DFT results

Calculations on S-site F in rock-salt CdS [Fm-3m, No. 225] (at the defect's most favorable μ limit) with r2SCAN with HSE06 band edges yield a defect formation enthalpy with the Fermi energy at midgap of -0.54 eV.
Calculations on N-site H in β-Si<sub>3</sub>N<sub>4</sub> (defect on 2c at 1/3, 2/3, 0.25, in the growth limit where it forms most readily) with r2SCAN with HSE06 band edges yield a defect formation enthalpy with the Fermi energy at midgap of 3.95 eV.
With r2SCAN with HSE06 band edges, we obtain for Ca-site Mg in Ca<sub>4</sub>P<sub>6</sub>O<sub>19</sub> [P-1, No. 2] (2i, frac. coords. 0.03 0.18 0.15, growth conditions minimizing the defect's E<sub>form</sub>) a defect formation enthalpy with the Fermi energy at midgap of 0.49 eV.
Calculations on Cu-site Mg in Cu<sub>2</sub>HfTe<sub>3</sub> [C2/m, No. 12] (4i, frac. coords. 0.05 0 0.15, growth conditions minimizing the defect's E<sub>form</sub>) with r2SCAN with HSE06 band edges yield a defect formation enthalpy with the Fermi energy at midgap of 1.10 eV.
Calculations on S-site N in CuBSeS [Cc, No. 9] (at the defect's most favorable μ limit) with r2SCAN with HSE06 band edges yield a defect formation enthalpy with the Fermi energy at midgap of 2.02 eV.
With r2SCAN with HSE06 band edges, we obtain for Al-site Si in ZnGaAlO<sub>4</sub> [Imma, No. 74] (at the defect's most favorable μ limit) a defect formation enthalpy with the Fermi energy at midgap of -0.26 eV.
With r2SCAN with HSE06 band edges, we obtain for a Zr interstitial in baddeleyite (ZrO<sub>2</sub>) (at the defect's most favorable μ limit) (remark: further charges may be stable) a defect formation enthalpy with the Fermi energy at midgap of 0.11 eV.
With r2SCAN with HSE06 band edges, we obtain for V vacancy in α-Zn2V2O7 [C2/c] (in the growth that favours it most) (remark: further charges may be stable) a defect formation enthalpy with the Fermi energy at midgap of 5.56 eV.